Simulation summary

| Compound | Symmetry | Case | Theory | Result |
|---|---|---|---|---|
| monoclinic MoErO4Cl | C2/m, No. 12 | S(Cl) defect, Δμ at the growth limit of lowest defect ΔHf | r2SCAN with HSE06 band edges | ΔHf (EF = E_VBM + Eg/2) 1.84 eV |
| monoclinic HgAg2GeSeS3 | Pc, No. 7 | - | r2SCAN | calculated bandgap 0.7 eV |